DFT results

r2SCAN run on Sr16Al24PO48Se3 [F-43m] finished: volume of the unit cell (Z = 4) = 6480 Å³
r2SCAN run on Ag2Au3In2 [C2/m] finished: unit cell volume (Z = 2) = 273.4 Å³
PET-OMAD-S (machine-learned potential) run on Zn6Hg2S6TeSe [Imm2] finished: conventional cell volume = 705.4 Å³, number of formula units Z = 2
BEEF-vdW run on Cu3Au-type NbIr3 finished: cell volume V (Z = 1) = 60.71 Å³
PBEsol run on V5Se4 [I4/m] finished: cell volume (Z = 2) = 275.9 Å³
r2SCAN run on ordered CsBr0.75I0.25 [Cmmm] finished: cell volume (16 atoms) = 823.3 Å³
r2SCAN run on AuInSb [P3m1] finished: unit cell volume = 74.10 Å³, number of formula units Z = 1, volume per atom = 24.70 Å³
r2SCAN+D3 run on C [P6/mmm] finished: conventional cell volume = 18.60 Å³, number of atoms in the cell = 2
PBEsol run on NbNiGe2Si2 [C2] finished: volume of the unit cell = 174.9 Å³, number of formula units Z = 2
PBEsol run on A15 V3Ga finished: cell volume V (8 atoms) = 105.3 Å³, volume per atom = 13.17 Å³
r2SCAN run on CsGeSbI6 [P-31c] finished: unit-cell volume (Z = 2) = 911.5 Å³
rVV10 run on BiSbSSe2 [Pm] finished: unit cell volume = 280.6 Å³, number of atoms in the cell = 10